LDA run on BiInY6C2 [Fm-3m] finished: atomic volume = 22.2 Å3/atom
r2SCAN with HSE06's shift run on amorphous Ag5Se70Te25 (remark: a learned potential made the glass) finished: refractive index at 1550 nm = 3.945
r2SCAN run on GaCd2LiO4 [I-4] finished: r2SCAN band gap without spin-orbit coupling = 1.53 eV
r2SCAN run on Al4CuPt3Y2 [P-4m2] finished: ε_2 at 3 eV excluding the intraband (Drude) term = 5.3, ε_2 at 5 eV excluding the intraband (Drude) term = 8.1
r2SCAN run on Pd6Sr3As4P2 [Immm] finished: minimum P–P interatomic distance = 2.21 Å, NN Pd–P separation = 2.37 Å, NN Pd–As separation = 2.55 Å, NN Sr–Pd separation = 3.24 Å
r2SCAN+rVV10 run on UPb3Tl2S6 [C2/m] finished: electron effective mass for density of states calculations = 2.9 mₑ, effective density of states in the conduction band at 300 K = 1.2e+20 cm^-3, energy separation to the next conduction band of the same spin = 0.00 eV, m_h = 22 mₑ, hole density-of-states effective mass = 17 mₑ, valence-band effective DOS at 300 K = 1.7e+21 cm^-3
r2SCAN+rVV10 run on MnCuTlTe2Se [P21/m] finished: E_f = -0.39 eV per atom
r2SCAN run on ZnPdBa3 [P21/m] finished: number of electrons in occupied 5p states per Ba atom = 6.0, Ba 5p-band center vs. E_F (occupied states) = -14.42 eV, number of electrons in occupied 4d states per Pd atom = 9.7, Pd 4d-band center vs. E_F (occupied states) = -2.77 eV, number of electrons in occupied 3d states per Zn atom = 10, Zn 3d-band center vs. E_F (occupied states) = -7.32 eV
r2SCAN+U with 0 eV on Mn run on Ti2MnO6 [P42/mnm], (110) surface plane, on: cation, u: Mn 0 finished: E_ads(H2O) on a metal or metalloid ion = -1.74 eV, E_ads(NH3) on a metal or metalloid ion = -1.90 eV, H2O adsorption energy minus NH3 adsorption energy on a metal/metalloid cation = 0.16 eV
r2SCAN run on K2Cu5(OH)4Cl8·2H2O [Pc] finished: hull distance = 0.0 meV/atom, E_coh = 3.41 eV per atom, ρ = 2.92 g/cm3
r2SCAN+rVV10 with HSE06 band edges run on cubic BeS (100)/tetragonal PtS (101) finished: E_v(BeS) - E_v(PtS) = -0.64 eV, E_c(BeS) - E_c(PtS) = 1.88 eV
r2SCAN+rVV10 run on Sn5RaBr12 [C2/m] finished: hull distance = 79 meV/atom, E_coh = 3.08 eV per atom, ρ = 4.66 g/cm3, energy of formation including the spin-orbit interaction = -1.022 eV per atom
r2SCAN+U run on PuAgNa2Br6 [P21/c] finished: average QTAIM atomic volume of Na = 10.7 Å3, average QTAIM atomic volume of Ag = 20.6 Å3, average QTAIM atomic volume of Pu = 21.4 Å3, average QTAIM atomic volume of Br = 39.2 Å3
MACE-MPA-0 (machine-learned potential) run on CuRhMo6 [Pm-3] (remark: without LO-TO splitting) finished: top zone-centre optical mode = 183 cm⁻¹
r2SCAN+rVV10 run on lanthanum sesquiselenide [Pnma], at a temperature of 600 K finished: a-axis lattice thermal conductivity of a single 100 nm grain = 1.0 W/m·K, phonon thermal conductivity in the b direction inside one 100 nm grain = 1.4 W/m·K, lattice contribution to the thermal conductivity along c within one grain of size 100 nm = 0.98 W/m·K
r2SCAN run on Y3Pd4Al7 [C2/m] finished: bulk modulus B = 109 GPa